First-principles data

When Ruddlesden–Popper Li₂La₂Ti₃O₁₀ is calculated with PET-MAD corrected by r²SCAN, by classical dynamics at 300 K, the coefficient of linear thermal expansion (CLTE) at 300 K from MD simulations using a DFT-corrected machine-learning potential is 13.3 ×10⁻⁶ K⁻¹.